DFT results

Task: estimate the r2SCAN+rVV10 result for InSe (0001) [P6_3/mmc] grown on C (110) [Fd-3m].
Answer: shortest distance across 3.15 Å